At the r²SCAN level, Zr4SiN2 in Cmcm shows a Zr 4d partial density of states at the Fermi level per eV per Zr atom of 0.62, a Si 3p partial density of states at the Fermi level per eV per Si atom of 0.086 and a N 2p partial density of states at the Fermi level per eV per N atom of 0.087. At the r²SCAN level, the (001) surface of BaY2PtO5 in P4/mbm (ending in half a plane of O over Y2O, from the bulk band edges) shows an E<sub>vac</sub> − E<sub>VBM</sub> of 5.84 eV. According to r²SCAN, trigonal VMnAlC in P-3m1 has an average imaginary part of the interband relative permittivity (800–2500 nm) of 26. At the r2SCAN+rVV10 level, hexagonal YSi<sub>2</sub>(11-20)/tetragonal MnGa(110) shows an ideal work of separation of 1.89 J m-2, a minimum interfacial distance of 2.41 angstrom and a work function of the film minus that of the substrate of -0.624 eV. According to HSE06, AgAl2O3I in Cm (remark: doubtful) has a calculated bandgap energy of 0.33 eV. According to r²SCAN, Mg2TeO5 in C2/c has a strongest IR peak position of 388 cm⁻¹, a band strength A of the most intense IR absorption of 772 km/mol, a total integrated IR intensity of 5088 km/mol and an ω<sub>LO</sub>,max of 842 cm⁻¹. According to r²SCAN, hexagonal Li<sub>4</sub>Ba in P6<sub>3</sub>/mmc has a G-modulus of 5.5 GPa, a tensile modulus of 14.2 GPa, a Poisson's ratio ν of 0.29, a volumetric mass density of 1.78 g/cm³, a K of 11.4 GPa and an A<sub>U</sub> of 0.28. According to r2SCAN with HSE06 band edges, S on O's site in Sn3O4 in P42/mbc (site 8h at 0.1 0.62 0, in the growth that favours it most) has a formation energy (E<sub>F</sub> = E<sub>g</sub>/2) of 1.05 eV. At the r²SCAN level, C15 SrAl<sub>2</sub> shows a lowest antisite pair formation energy of 2.88 eV. At the SevenNet-l3i5 (machine-learned potential) level, trigonal Co<sub>4</sub>Al<sub>4</sub>GaGe in P-3m1 (1 + 1 superlattice) shows an incompressibility of 155 GPa. According to r²SCAN, tetragonal V<sub>8</sub>Au in I4/mmm has a DOS(E<sub>F</sub>) (with SOC) of 0.93 per eV per atom. At the r²SCAN level, Cu6InSn in P-6m2 shows a G-modulus of 43.9 GPa, a tensile modulus of 118 GPa, a Poisson's ratio ν of 0.34, a volumetric mass density of 9.16 g/cm³, a K of 123 GPa and an A<sub>U</sub> of 0.33.